DFT results

## ZnBe₂S₃ (Fdd2), Cr on the Zn site (Cr_Zn)
r2SCAN with HSE06 band edges results
emission width at 300 K (hole capture at charge -1): 0.33 eV

## β-barium orthotitanate, Cr on the Ti site (Cr_Ti)
HSE06 results
remark: further charges may be stable
emission width at 300 K (electron capture at charge +1): 0.78 eV

## Rb₃Tl₂I₅ (C2/m), Ba on the Rb site (Ba_Rb), lattice site 4i, frac. coords [0.2, 0, 0.8]
r2SCAN+rVV10 with HSE06 band edges results
remark: further charges may be stable
emission width at 300 K (hole capture at charge 0): 0.54 eV

## tetragonal barium tungstate, Cl on the O site (Cl_O)
r2SCAN with HSE06 band edges results
emission width at 300 K (hole capture at charge 0): 0.69 eV